Ag$_3$AuS$_2$ (silver gold sulfide) [R$\bar{3}$m] by LDA (remark: doubtful: it relaxed to a cell whose proportions differ from the given one's by over 8%) => cell volume (hexagonal axes) 425.6 Å³, number of formula units Z 3
HfVTi$_2$Si$_4$ (hafnium vanadium titanium silicide) [Pmm2] by PBE => cell volume 122.7 Å³, number of atoms in the cell 8
HfPdSi (hafnium palladium silicide) [Pnma] by PET-MAD-S 1.6 (machine-learned potential) => cell volume 192.3 Å³, number of formula units Z 4
Ga$_3$AlAs$_4$ (gallium aluminum arsenide) [P3m1] by PET-OMAD-S (machine-learned potential) => cell volume 182.2 Å³, number of formula units Z 1
rutile GeO$_2$ [P4$_2$/mnm] by PBE => cell volume 58.53 Å³, number of formula units Z 2, volume per atom 9.754 Å³
Na$_7$CuCl$_8$ (sodium copper chloride) [Fm$\bar{3}$m] by r²SCAN+rVV10 => cell volume 1325 Å³, number of formula units Z 4
Pt5CuP [P4/mmm] by PBEsol => cell volume (Z = 1) 102.2 Å³
SnGe$_2$S$_3$ [P3m1] by LDA => cell volume (Z = 1) 121.8 Å³, volume per atom 20.31 Å³
Co-Cu-Al compound CoCu$_2$Al$_3$ [Fmm2] by CHGNet 0.3.0 (machine-learned potential) (remark: doubtful: it relaxed to a cell whose proportions differ from the given one's by over 8%) => cell volume 328.3 Å³, number of atoms in the cell 24, volume per atom 13.68 Å³
SnS$_2$ (tin sulfide) [Fd$\bar{3}$m] by PBE+D3(BJ) => cell volume 1112 Å³, number of formula units Z 16
CoHf$_2$N$_2$ (cobalt hafnium nitride) [I4/mmm] by r2SCAN => cell volume 116.6 Å³, number of formula units Z 2, volume per atom 11.66 Å³
Li$_2$NbBiO$_6$ (lithium niobium bismuth oxide) [R3] by PBE => cell volume (hexagonal axes) 372.9 Å³, number of atoms in the cell 30